Within r2SCAN meta-GGA, Ca6AgZn (I4/mmm) is found to have a partial DOS of Ca 3d states at EF per eV and Ca atom of 0.84, a partial DOS of Ag 4d states at EF per eV and Ag atom of 0.038 and a partial DOS of Zn 3d states at EF per eV and Zn atom of 0.006.

Within r2SCAN meta-GGA, orthorhombic Sc6Rh2Al (Immm, #71) is found to have a partial DOS of Sc 3d states at EF per eV and Sc atom of 1.05, a partial DOS of Rh 4d states at EF per eV and Rh atom of 0.17 and a partial DOS of Al 3p states at EF per eV and Al atom of 0.36.

Within r2SCAN meta-GGA, cubic La5Ir3Ga2 (I213, #199) is found to have a partial DOS of La 5d states at EF per eV and La atom of 1.19, a partial DOS of La 4f states at EF per eV and La atom of 0.14, a partial DOS of Ir 5d states at EF per eV and Ir atom of 0.43, a partial DOS of Ga 4s states at EF per eV and Ga atom of 0.043 and a partial DOS of Ga 4p states at EF per eV and Ga atom of 0.83.

Within r2SCAN meta-GGA, tetragonal La6PdAu (I4/mmm, #139) is found to have a partial DOS of La 5d states at EF per eV and La atom of 1.13, a partial DOS of La 4f states at EF per eV and La atom of 0.13, a partial DOS of Pd 4d states at EF per eV and Pd atom of 0.20 and a partial DOS of Au 5d states at EF per eV and Au atom of 0.097.

tetragonal HfPd9Sn2 (P4/mmm, #123) was studied in r2SCAN meta-GGA, where its partial DOS of Hf 5d states at EF per eV and Hf atom equals 0.20, its partial DOS of Pd 4d states at EF per eV and Pd atom equals 0.083, its partial DOS of Sn 5s states at EF per eV and Sn atom equals 0.048 and its partial DOS of Sn 5p states at EF per eV and Sn atom equals 0.28.

Within r2SCAN meta-GGA, monoclinic Sc8Cu2Ga (C2/m, #12) is found to have a partial DOS of Sc 3d states at EF per eV and Sc atom of 0.85, a partial DOS of Cu 3d states at EF per eV and Cu atom of 0.089, a partial DOS of Ga 4s states at EF per eV and Ga atom of 0.015 and a partial DOS of Ga 4p states at EF per eV and Ga atom of 0.27.

orthorhombic AgAu4Zn8 (Pmm2, #25) was studied in r2SCAN meta-GGA, where its partial DOS of Ag 4d states at EF per eV and Ag atom equals 0.030, its partial DOS of Au 5d states at EF per eV and Au atom equals 0.063 and its partial DOS of Zn 3d states at EF per eV and Zn atom equals 0.005.

Y4SbAs2Te (P2/m) was studied in r²SCAN+rVV10, where its partial DOS of Te 5p states at EF per eV and Te atom equals 0.061.

Within r2SCAN meta-GGA, tetragonal Zr3Co2Al5 (P4/mbm, #127) is found to have a partial DOS of Zr 4d states at EF per eV and Zr atom of 0.74, a partial DOS of Co 3d states at EF per eV and Co atom of 0.62 and a partial DOS of Al 3p states at EF per eV and Al atom of 0.17.

Within r2SCAN meta-GGA, In8Ga5Sn (I-4) is found to have a partial DOS of In 5s states at EF per eV and In atom of 0.12, a partial DOS of In 5p states at EF per eV and In atom of 0.25, a partial DOS of Ga 4s states at EF per eV and Ga atom of 0.076, a partial DOS of Ga 4p states at EF per eV and Ga atom of 0.37, a partial DOS of Sn 5s states at EF per eV and Sn atom of 0.064 and a partial DOS of Sn 5p states at EF per eV and Sn atom of 0.48.

monoclinic Ca2Mg3Ag2 (C2/m, #12) was studied in r2SCAN meta-GGA, where its partial DOS of Ca 3d states at EF per eV and Ca atom equals 0.52 and its partial DOS of Ag 4d states at EF per eV and Ag atom equals 0.022.

Within r2SCAN meta-GGA, Ca3Pt4Ge4 (Immm) is found to have a partial DOS of Ca 3d states at EF per eV and Ca atom of 0.30, a partial DOS of Pt 5d states at EF per eV and Pt atom of 0.29, a partial DOS of Ge 4s states at EF per eV and Ge atom of 0.019 and a partial DOS of Ge 4p states at EF per eV and Ge atom of 0.52.